Computed values

We ran DFT (r2SCAN) on Rh2AuSi in P4/mmm and found that its cell volume V (Z = 1) is 56.64 Å³. When BaIr2As2 (barium iridium arsenide) in I4/mmm, No. 139 is calculated with DFT-LDA, the conventional cell volume (Z = 2) is 204.4 Å³ and the volume per atom is 20.44 Å³. We ran DFT (PBE) on O3-lithium cobalt oxide and found that its volume of the conventional unit cell (hexagonal axes, 12 atoms) is 98.38 Å³. When GaAlB2N4 in Pm, No. 6 is calculated with hybrid DFT (HSE06), the volume of the conventional unit cell is 65.21 Å³, the number of formula units Z is 1 and the volume per atom is 8.152 Å³. We ran Stillinger-Weber (force field) on zinc-blende ZnS in F-43m, No. 216 and found that its unit-cell volume (8 atoms) is 158.0 Å³ and its volume per atom is 19.75 Å³. When La4SnPbGe4 (lanthanum tin lead germanide) in P4/m, No. 83 is calculated with PET-OMat-S (machine-learned potential), the unit cell volume (Z = 1) is 271.2 Å³. When RbBr2 (rubidium bromide) in C2/m, No. 12 is calculated with DFT (PBEsol), the volume of the unit cell (12 atoms) is 476.5 Å³. We ran hybrid DFT (HSE06) on LuHfNbO6 (lutetium hafnium niobium oxide) in Pc, No. 7 and found that its unit-cell volume (18 atoms) is 214.4 Å³. When Fe3Ga2Ge (iron gallium germanide) in P6/mmm, No. 191 is calculated with DFT (r2SCAN), the unit cell volume is 88.08 Å³ and the number of atoms in the cell is 6. We ran PET-OMAD-S (machine-learned potential) on WPd2 intermetallic in I4/mmm, No. 139 and found that its unit-cell volume is 88.98 Å³, its number of atoms in the cell is 6 and its volume per atom is 14.83 Å³. We ran MACE-MPA-0 (machine-learned potential) on ordered CaPbTe0.5S1.5 in I4/mmm, No. 139 and found that its volume of the unit cell (16 atoms) is 445.3 Å³ and its volume per atom is 27.83 Å³. We ran DFT (r2SCAN) on La3Au4Si4 (lanthanum gold silicide) in Immm, No. 71 and found that its cell volume is 466.4 Å³ and its number of formula units Z is 2.